Calculated properties

When EuCa3Zn2 in P4mm is calculated with HSE, the volume is 32.2 Å³ per atom. We ran r²SCAN on Y2CoCuGe4 in Amm2 and found that its elastic constant (C44) is 46.0 GPa, its elastic constant (C55) is 52.7 GPa and its elastic constant (C66) is 50.1 GPa. We ran r2SCAN+rVV10 on Rb3KNa2Br6 in C2/m and found that its volume is 34.1 Å³ per atom. When Fm-3m ThN(100) on I-42m Cu2ZnGeSe4(001) is calculated with r2SCAN+rVV10 (remark: this method failed a lab check: work of separation), the work of separation is 1.94 J/m². When Sr2SnSe4 in Ama2 is calculated with r2SCAN+rVV10, the mean Bader basin volume (Sr) is 20.2 Å³, the mean Bader basin volume (Sn) is 19.8 Å³ and the mean Bader basin volume (Se) is 37.4 Å³. We ran r2SCAN + SOC on PbTi2O6 in C2/m (remark: The undoped crystal's own electrons and holes change the coefficient by 10 μV/K or more up to 10¹⁸ per cm³ at 900 K, and the second set's often at heavier doping and lower temperature too. Those values hang on the gap, and on giving electrons and holes the same relaxation time. r2SCAN usually makes a gap too narrow. HSE06 gives these bands a gap of 2.24 eV) and found that its undoped conductivity over relaxation time (best conducting, 900 K) is 0.0040 ×10¹⁸ per Ω m s, its undoped conductivity over relaxation time (second, 900 K) is 0.0019 ×10¹⁸ per Ω m s and its undoped conductivity over relaxation time (third, 900 K) is 0.0012 ×10¹⁸ per Ω m s. We ran r2SCAN+rVV10 on beta-potassium ditelluride and found that its nearest neighbours (Te–Te) is 2.81 Å and its nearest neighbours (K–Te) is 3.50 Å. We ran r²SCAN on CaAu4In2Al in R-3m and found that its interband ε2 (0.5 eV) is 71, its interband ε2 (0.75 eV) is 62, its interband ε2 (1 eV) is 48, its interband ε2 (1.25 eV) is 27, its interband ε2 (1.5 eV) is 24 and its interband ε2 (2 eV) is 26. We ran r2SCAN+U on NiCoF4 in Cmmm and found that its vibrational free energy (50 K) is 52 meV/atom, its vibrational free energy (100 K) is 50 meV/atom, its vibrational free energy (200 K) is 40 meV/atom, its vibrational free energy (298 K) is 21 meV/atom, its vibrational free energy (600 K) is -77 meV/atom and its vibrational free energy (1000 K) is -265 meV/atom. We ran GGA-PBEsol on Fe3Ni in P4/mmm and found that its spin polarisation near the Fermi level is -56.00 %, its shear modulus (Hill average) is 67.29 GPa, its Young's modulus (Hill average) is 181.7 GPa, its largest spin moment on one atom is 2.585 μB, its energy relative to the R-3m structure is 13.22 meV/atom and its Poisson's ratio (Hill average) is 0.350. We ran HSE06+D3 on α-oxygen in C2/m (at 6 GPa) (remark: doubtful: two programs disagree under rVV10) and found that its mean distance to the nearest neighbour is 1.206 Å. We ran r²SCAN on Ba4Sr4Mg in I4/m and found that its shear modulus is 5.2 GPa, its Young's modulus is 13.3 GPa, its Poisson ratio is 0.29, its density is 2.99 g/cm³, its hydrostatic bulk modulus is 10.4 GPa and its universal anisotropy index is 0.66. When Ga5N4As in I-4m2 (on the lattice of Al5N4As) is calculated with HSE12s, the density of states within about 0.2 eV of the Fermi level is 0.051 states/eV per atom. We ran r2SCAN+rVV10 on lutetium tritelluride in Cmcm and found that its nearest neighbours (Te–Te) is 3.03 Å and its nearest neighbours (Lu–Te) is 3.11 Å. We ran r²SCAN on Mg2B24C in P-4n2 and found that its energy above hull is 0.0 meV/atom, its cohesive energy is 6.07 eV/atom and its density is 2.62 g/cm³. We ran r²SCAN on Cs2BeH4 in Pnma and found that its mean electron effective mass is 1.30 electron masses. We ran r²SCAN on V2CrNi6 in C2/m and found that its nearest neighbours (V–Ni) is 2.42 Å and its nearest neighbours (Cr–Ni) is 2.49 Å. We ran r2SCAN+rVV10 with HSE06 band edges on InSe on WSi2N4 and found that its electron barrier from the lower sheet into the upper is -1.091 eV. When In2AlSb3 in I-4m2 is calculated with r2SCAN+rVV10 and r2SCAN (remark: signs depend on the cell's orientation), the piezoelectric strain coefficient (d15) is -3.2 pC/N and the piezoelectric strain coefficient (d31) is -1.4 pC/N. When the (101) surface of BaOs2P2 in I4/mmm (ending in P over Os) is calculated with r²SCAN, the work function is 4.36 eV. When CuMnFe4O8 in F-43m is calculated with r2SCAN+U, the electrons per atom (filled shells, O 2p) is 5.2. When Sr2(SeO4)F2 in C2/c is calculated with r²SCAN, the rms displacement at 298 K (Sr, a) is 0.110 Å, the rms displacement at 298 K (Sr, b) is 0.098 Å, the rms displacement at 298 K (Sr, c) is 0.095 Å, the rms displacement at 298 K (Se, a) is 0.098 Å, the rms displacement at 298 K (Se, b) is 0.086 Å and the rms displacement at 298 K (Se, c) is 0.089 Å. When Ca2LaZn2Ge2 in R-3m is calculated with r2SCAN+rVV10, the field gradient Vzz (Ge) is -1.12 ×10²¹ V/m², the field gradient's asymmetry (Ge) is 0.00, the quadrupole coupling size (Ge) is 5.32 MHz and the highest NQR line (Ge) is 0.887 MHz. When Ta3B2 in P4/mbm is calculated with r²SCAN, the superconducting temperature at other mu star (0.10) is 0.00 K and the superconducting temperature at other mu star (0.16) is 0.00 K. When electrons in antiperovskite Li3OBr in Pm-3m is calculated with r2SCAN + SOC, the Seebeck coefficient at 900 K (doping 1e+18 per cm³) is -651 μV/K, the Seebeck coefficient at 900 K (doping 1e+19 per cm³) is -454 μV/K, the Seebeck coefficient at 900 K (doping 1e+20 per cm³) is -261 μV/K and the Seebeck coefficient at 900 K (doping 1e+21 per cm³) is -107 μV/K. We ran r2SCAN with HSE06 band edges on Mg on La's site in Sr2LaGaO5 in Fmmm and found that its zero phonon line (electron capture at charge 0) is 3.88 eV, its relaxation energy (electron capture at charge 0) is 1.37 eV, its mean phonon energy (electron capture at charge 0) is 40 meV, its lower bound on the Huang Rhys factor (electron capture at charge 0) is 34.0, its classical barrier to nonradiative capture (electron capture at charge 0) is 1.15 eV and its emission peak if radiative (electron capture at charge 0) is 2.51 eV. When H_i in YCuTeS in P21/c is calculated with r2SCAN with HSE06 band edges, the zero phonon line (hole capture at charge -1) is 0.60 eV, the relaxation energy (hole capture at charge -1) is 0.25 eV, the classical barrier to nonradiative capture (hole capture at charge -1) is 0.13 eV and the emission peak if radiative (hole capture at charge -1) is 0.35 eV. When Ca4Ir6O19 in I23 is calculated with HSE, the sizes of the largest moments within atomic spheres (Ir) is 0.72 μB and the sizes of the largest moments within atomic spheres (O) is 0.23 μB. We ran r2SCAN+rVV10 on KLiPbS2 in C2/m (remark: elastically unstable) and found that its elastic constant (C11) is 27.2 GPa, its elastic constant (C12) is 13.7 GPa, its elastic constant (C13) is 4.2 GPa, its elastic constant (C22) is 50.7 GPa, its elastic constant (C23) is 16.1 GPa and its elastic constant (C33) is 41.4 GPa. When Li4CdN2 in C2/m is calculated with MACE-MPA-0 (machine-learned potential) (remark: without LO-TO splitting), the highest zone-center phonon frequency is 597 cm⁻¹. We ran HSE on C12H15NO8S in P21 and found that its calculated least direct gap is 6.55 eV and its calculated band gap with spin-orbit coupling is 6.49 eV. We ran r2SCAN+D3(BJ) on HfW3Se7Te in P3m1 and found that its lowest optical phonon at the zone centre (negative if imaginary) is 13.74 cm⁻¹.